Calculated properties

At the r²SCAN+rVV10 level, the (10-11) surface of Sr-Ca-Bi compound SrCa2Bi2 (No. 164) (terminated by Ca over Bi, from the bulk band edges) shows a conduction band minimum below the vacuum level of 1.99 eV. According to HSE06 hybrid DFT, the (001) surface of litidionite (CuKNaO10Si4) (terminated by 2 O over NaCu, from the bulk band edges) has a conduction band minimum below the vacuum level of 3.31 eV. According to HSE06 hybrid DFT, the (02-21) surface of Sr4SnO6 (R-3c) (ending in O over Sr2O (out of Sr2O2) and O, from the bulk band edges) has a conduction band minimum below the vacuum level of 0.77 eV. According to r²SCAN+rVV10, the (010) surface of Ag2HgGeSe2S2 (Fmm2) (ending in half a plane of Ag over Se, from the bulk band edges) has a conduction band minimum below the vacuum level of 5.85 eV. At the HSE06 hybrid DFT level, the (100) surface of Ti2VO5 (titanium vanadium oxide) (No. 15) (terminated by VO over O, from the bulk band edges) shows a conduction band minimum below the vacuum level of 3.09 eV. At the r2SCAN meta-GGA level, the (010) surface of La2ScRhO6 (lanthanum scandium rhodium oxide) (No. 14) (terminated by 2 O over La, from the bulk band edges) shows a conduction band minimum below the vacuum level of 2.65 eV. In the lab, SZn (cubic, F-43m) shows a surface electron affinity of 3.9 eV (298 K). According to r2SCAN meta-GGA, zinc-blende SZn(100) surface (No. 216) (terminated by a half layer of Zn over S, from the bulk band edges) has a conduction band minimum below the vacuum level of 3.11 eV. At the r2SCAN meta-GGA level, a 2D sheet of Hf3TiS8 (hafnium titanium sulfide) (in-plane εxx = εyy = -3%) shows a conduction band minimum below the vacuum level of 5.61 eV. At the r²SCAN+D3(BJ) level, the (001) surface of Cu3Nb2O8 (copper niobium oxide) (No. 2) (17.3 Å thin film) (remark: not the ground state) shows a conduction band minimum below the vacuum level of 6.76 eV. According to r2SCAN meta-GGA, the (101) surface of Nd3ReO7 (Cmcm) (ending in half a plane of O over O and O, from the bulk band edges) (remark: 4f levels left out) has a conduction band minimum below the vacuum level of 3.44 eV. According to r2SCAN meta-GGA, the (11-22) surface of BaSi4O9 (P-6c2) (ending in O over 2 O, SiO, O, O and Si, from the bulk band edges) has a conduction band minimum below the vacuum level of 2.62 eV. According to r²SCAN+U, FeMnO6Si2(010) surface (No. 15) (terminated by a half layer of Fe over 2 O, from the bulk band edges) has a conduction band minimum below the vacuum level of 2.83 eV. At the HSE06 hybrid DFT level, the (100) surface of Ba-Sr-Sn compound BaSrSn (No. 62) (terminated by Ba over Sr, from the bulk band edges) shows a conduction band minimum below the vacuum level of 1.65 eV. At the r2SCAN meta-GGA level, 2H-AgGaO2(21-30) surface (No. 194) (terminated by AgO2 over 2 Ga, from the bulk band edges) shows a conduction band minimum below the vacuum level of 4.35 eV. At the DFT (PBEsol) level, Hg5Se3Te2(010) surface (No. 44) (11.1 Å thin film) shows a conduction band minimum below the vacuum level of 4.77 eV. According to r²SCAN+rVV10, the (100) surface of BaSn2S4 (Pnma) (ending in SnS over 2 S, from the bulk band edges) has a conduction band minimum below the vacuum level of 3.87 eV. At the vdW-DF2 level, the (010) surface of CuCdAlS3 (Cm) (7.6 Å film) shows a conduction band minimum below the vacuum level of 3.81 eV. According to r²SCAN+rVV10, the (010) surface of Ba2LaInTe5 (barium lanthanum indium telluride) (No. 36) (terminated by Te over Te, from the bulk band edges) has a conduction band minimum below the vacuum level of 4.80 eV. According to HSE06 hybrid DFT, the (10-10) surface of LaF3 (lanthanum fluoride) (No. 165) (terminated by F over LaF, F and F, from the bulk band edges) has a conduction band minimum below the vacuum level of -0.65 eV. According to DFT (PBEsol), Cd2S3Se2Zn3(11-20) surface (No. 160) (4.0 Å thin film) has a conduction band minimum below the vacuum level of 3.65 eV. At the r2SCAN meta-GGA level, the (01-12) surface of CaCN2 (R-3m) (ending in N over CaC, from the bulk band edges) shows a conduction band minimum below the vacuum level of 0.94 eV. According to HSE06 hybrid DFT, the (010) surface of BaCuF4 (barium copper fluoride) (No. 36) (terminated by F over F and Ba, from the bulk band edges) has a conduction band minimum below the vacuum level of 3.62 eV. According to WC, Pb4STe3(100) surface (No. 12) (21.8 Å thin film) has a conduction band minimum below the vacuum level of 4.39 eV. At the r2SCAN meta-GGA level, AgLaSeTe(11-20) surface (No. 166) (9.5 Å thin film) shows a conduction band minimum below the vacuum level of 2.90 eV.